When triclinic nitrosonium hexafluorophosphate ((NO)(PF6)) [P1] is calculated with the Bethe-Salpeter equation for an X-ray absorption spectrum (on r2SCAN's bands), the σ_abs at the first O K-edge XAS peak (BSE) is 9.84 Mb.